DFT results

the (10-10) LaIr3B2 surface [No. 191] (top layer half a layer of LaIr, then B) was studied in DFT (r2SCAN), where its outward shift δz of outer La atoms with respect to mid-slab equals -0.28 angstrom and its outward shift δz of outer Ir atoms with respect to mid-slab equals -0.20 angstrom. Within DFT (r2SCAN), the (001) Li8Bi2PdO10 surface [No. 12] (top layer Li, then O) is found to have an outward shift δz of outer Li atoms with respect to mid-slab of -0.12 angstrom. the (112) SrPd2P2 surface [No. 139] (top layer P, then SrPd2) was studied in DFT (r2SCAN), where its outward shift δz of outer P atoms with respect to mid-slab equals -0.04 angstrom. The (103) surface of Ca3Fe2O5Cl2 [I4/mmm] (ending in half a plane of Ca over Cl) was studied in r²SCAN+U+rVV10, where its outward shift δz of outer Ca atoms with respect to mid-slab equals -0.57 angstrom. the (10-10) Sc6FeTe2 surface [No. 189] (top layer Sc, then Te) was studied in DFT (r2SCAN), where its outward shift δz of outer Sc atoms with respect to mid-slab equals -0.26 angstrom. the (001) C4H6DyFO6 surface [No. 12] (top layer 2 H, then O and 2 O) was studied in r²SCAN+rVV10, where its outward shift δz of outer H atoms with respect to mid-slab equals -0.23 angstrom. Within DFT (r2SCAN), the (100) surface of Zr4Ir2N [Fd-3m] (ending in half a plane of Zr over Zr) is found to have an outward shift δz of outer Zr atoms with respect to mid-slab of -0.36 angstrom. Within r²SCAN+rVV10, the (001) Ba2Sb3 surface [No. 14] (top layer half a layer of Ba, then half a layer of Ba and Sb) is found to have an outward shift δz of outer Ba atoms with respect to mid-slab of -0.30 angstrom.